compound & space group & case & theory & remark & result & observed \\
\hline
amorphous Al-N (50 at.% N, balance Al) & - & Yb incorporated on the Al site (Yb$_{Al}$), mean over sites & HSE & this method failed its lab check in oxides; a learned potential made the glass & transition level above valence band (0/-1) 2.94 eV; transition level below conduction band (0/-1) 0.57 eV & - \\
TcCdBi$_2$O$_6$ & #146 & - & r²SCAN & - & net magnetic moment 0.00 μB/atom & - \\
m-hafnia & - & Sc–Sr defect pair (Sc$_{Hf}$–Sr$_{Hf}$) & HSE & the host may rearrange around Sc_Hf–Sr_Hf(0); the host may rearrange around Sr_Hf(0) & binding energy (positive if they attract) (between neutral defects) 0.98 eV & - \\
Cd3ZnS2Se2 & P3m1 & - & r²SCAN & - & lowest optical phonon at the zone centre (negative if imaginary) 32.13 cm⁻¹; mean lattice thermal conductivity at 300 K 6.998 W/(m K); lattice thermal conductivity across the c axis at 300 K 7.415 W/(m K); lattice thermal conductivity along the c axis at 300 K 6.163 W/(m K); mean lattice thermal conductivity at 300 K with a single isotope of each element 7.215 W/(m K) & - \\
Co5B2P & Fmmm & Ru substituting for Co (4-fold site), 1 in 20 & SevenNet-0 (machine-learned potential) & - & substitution energy 0.84 eV & - \\
Be$_5$Te$_3$Se$_2$ & #119 & - & r²SCAN & - & energy above hull 34 meV/atom; cohesive energy 3.71 eV/atom; density 4.77 g/cm³; formation energy with spin-orbit coupling -0.613 eV/atom & - \\
Ga$_2$Sr$_3$N$_4$ & #15 & electrons & r2SCAN + SOC & - & highest power factor over relaxation time (300 K) 2.0 ×10¹⁰ W/(m K² s); highest power factor over relaxation time (600 K) 8.3 ×10¹⁰ W/(m K² s); highest power factor over relaxation time (900 K) 18 ×10¹⁰ W/(m K² s) & - \\
bismuth selenoiodide & #62 & holes & r2SCAN + SOC & The undoped crystal's own electrons and holes change the coefficient by 10 μV/K or more up to 10¹⁸ per cm³ at 900 K, and the second set's often at heavier doping and lower temperature too. Those values hang on the gap, and on giving electrons and holes the same relaxation time. r2SCAN usually makes a gap too narrow. HSE06 gives these bands a gap of 1.39 eV & highest power factor over relaxation time (300 K) 12 ×10¹⁰ W/(m K² s); highest power factor over relaxation time (600 K) 23 ×10¹⁰ W/(m K² s); highest power factor over relaxation time (900 K) 33 ×10¹⁰ W/(m K² s) & - \\
Al$_2$MgBaSi & #44 & - & r²SCAN & - & permittivity at 633 nm (ε1) 6.7; permittivity at 633 nm (ε2) 22 & - \\
CrCuK$_2$Se$_4$ & #70 & - & r2SCAN + SOC & - & spin magnetisation 0.06 T & - \\
Ag$_3$Mg$_3$Pt$_2$ & #166 & 1 + 1 superlattice & HSE & - & calculated band gap 0.00 eV & - \\
SrCrAmO4 & I4mm & - & HSE & - & sizes of the largest moments within atomic spheres (Am) 5.38 μB; sizes of the largest moments within atomic spheres (Cr) 2.34 μB & - \\
C$_2$H$_6$Cl$_5$SeTa & #36 & at 1 GPa & HSE06+D3 & - & calculated smallest direct gap 3.242 eV; hole mass (harmonic mean over directions) 4.399 m_e & - \\
PdRuLa$_2$ & #38 & - & r²SCAN & - & plasma frequency 2.92 eV; rms Fermi velocity 4.30 ×10⁵ m/s; resistivity times mean free path 25.8 ×10⁻¹⁶ Ω m²; lowest plasma frequency 2.57 eV; highest plasma frequency 3.38 eV; resistivity times mean free path along best axis 18.8 ×10⁻¹⁶ Ω m² & - \\
amorphous Zn76In24 oxide & - & - & r2SCAN+rVV10 & a learned potential made the glass & density 6.048 g/cm³; Young's modulus 99.531 GPa; mean coordination of the cations 4.433; mean bond length 2.032 Å; formation energy -1.600 eV/atom & - \\
Mn$_3$Nb$_3$Ge$_2$Si & #189 & - & r²SCAN & - & largest spin moment within a sphere 3.18 μB & - \\
BiSbTe & #62 & - & r2SCAN+rVV10 & - & nearest neighbours (Sb–Sb) 2.88 Å; nearest neighbours (Bi–Sb) 3.00 Å; nearest neighbours (Bi–Te) 3.01 Å & - \\
YRh$_5$–Si(100) interface & - & - & r2SCAN with HSE06 band edges & this method failed its lab check & electron barrier 0.59 eV; hole barrier 0.53 eV & - \\
Mn$_3$MoV$_2$B$_4$ & #38 & - & r²SCAN & - & electrons per atom (filled shells, B 2p) 2.7; band centre from the Fermi level (filled shells, B 2p) -4.25 eV & - \\
NiNbAs & - & (100) film, about 9 Å thick, with Ge for the outermost As & HSE & - & density of states within about 0.2 eV of the Fermi level 0.346 states/eV per atom & - \\
Sr2BiSbO6 & P21/c & - & r²SCAN & - & mean electron effective mass 0.47 m_e & - \\
Ba2GaSbO6 & Fm-3m & at 300 K & r²SCAN & - & lattice thermal conductivity 7.1 W/(m K); isotopically pure lattice thermal conductivity 7.1 W/(m K); lattice thermal conductivity in 100 nm grains 5.0 W/(m K); lattice thermal diffusivity 2.7 mm²/s; isochoric heat capacity 2.60 MJ/(m³ K); heat capacity weighted anharmonic linewidth percent of frequency 2.2 & - \\
FePt(101) on LaSn$_3$(110) & - & - & r2SCAN+rVV10 & - & work of separation 2.30 J/m²; shortest distance across 2.58 Å; contact potential 1.58 eV & - \\
CaWB3 & P21/m & - & r²SCAN & - & reflectance (450 nm) 48 %; reflectance (550 nm) 48 %; reflectance (633 nm) 50 %; reflectance (650 nm) 50 % & - \\
SnAg$_2$BaTeSe$_3$ & #1 & - & r2SCAN+rVV10 & - & electron density of states mass 0.46 m_e; effective density of conduction states at 300 K 7.9e+18 per cm³; distance to the next conduction band 1.39 eV; hole mass 0.37 m_e; hole density of states mass 0.39 m_e; effective density of valence states at 300 K 6.1e+18 per cm³ & - \\
Ti$_4$SiN$_2$ & #63 & C incorporated on the N sublattice (C$_{N}$), 1 in 12 & PBEsol+DMFT & - & largest lasting moment of a d shell in the paramagnet 0.119 μB; largest instantaneous moment of a d shell 1.559 μB & - \\
Ni$_3$Fe$_4$Si & #71 & - & r²SCAN & - & magnetisation 1.67 T; spin polarisation at Fermi level -48 % & - \\
Ga$_2$Ir$_2$Co$_2$MnTi & #115 & - & r²SCAN & - & permittivity at 633 nm (ε1) 17; permittivity at 633 nm (ε2) 21 & - \\
Ga$_2$InN$_2$As & #156 & neutral As monovacancy (V$_{As}$), 24-atom cell, from the pure elements & optB88-vdW & doubtful: it includes the strain energy of another functional's geometry & formation energy 0.96 eV & - \\
Ba2PI & R-3m & - & r2SCAN+rVV10 & - & shear modulus 16.4 GPa; Young's modulus 41.6 GPa; Poisson ratio 0.27; density 4.50 g/cm³; hydrostatic bulk modulus 29.5 GPa; universal anisotropy index 0.90 & density 4.48 g/cm³ (anti-α-NaFeO2 type) \\
SrK$_2$P$_4$O$_{12}$ & #82 & - & r²SCAN & - & elastic constant (C16) -2.2 GPa & - \\
PaNdSr$_2$S$_6$ & #14 & - & HSE & 4f levels left out & calculated least direct gap 3.16 eV; calculated band gap with spin-orbit coupling 2.92 eV; calculated least direct gap with spin-orbit coupling 2.92 eV & - \\